Simulation summary

Hg4ZnS5 (I-4m2) by Stillinger-Weber (force field) -> bulk modulus K 72 GPa
Ti6MnTe2 (P-62m, no. 189) by DFT (r2SCAN) -> enthalpy of formation -0.4 eV per atom
BaAu12Ga6 (R-3m, no. 166) by DFT (r2SCAN) -> number of 5p electrons per barium atom in filled states 6.0, occupied Ba 5p band centre relative to EF -13.81 eV, number of 5d electrons per gold atom in filled states 9.7, occupied Au 5d band centre relative to EF -4.80 eV, number of 4s electrons per gallium atom in filled states 1.4, occupied Ga 4s band centre relative to EF -6.79 eV
Ti3Fe4Zn (P4/mmm, no. 123) by DFT (r2SCAN) -> number of 3d electrons per titanium atom in filled states 3.0, occupied Ti 3d band centre relative to EF -1.91 eV, number of 3d electrons per iron atom in filled states 6.8, occupied Fe 3d band centre relative to EF -2.37 eV, number of 3d electrons per zinc atom in filled states 9.9, occupied Zn 3d band centre relative to EF -7.50 eV
TlPbGaBr6 (P3, no. 143) by MGGAC -> calculated minimum direct band gap 3.124 eV
LiZn2ScO4 (Aem2, no. 39) by DFT-PBEsol -> harmonic mean of the directional hole effective masses 2.681 mₑ, energy difference ΔE with respect to the I-42m ordered configuration 12.55 meV per atom
Ba2NiTeO6 (C2/m, no. 12) by hybrid DFT (HSE06) (remark: with a line 89% as strong at 265 cm⁻¹) -> frequency ω of the mode with the highest IR intensity at the HSE06 level 634 cm^-1
CuVS3 (C2221, no. 20) by HSE06 with spin-orbit coupling -> calculated energy band gap 1.2 eV